orthorhombic Co1 La1 O2 S1 [Pmm2] | rev-vdW-DF2 | unit cell volume 74.22 Å³ | number of atoms in the cell 5 | volume per atom 14.84 Å³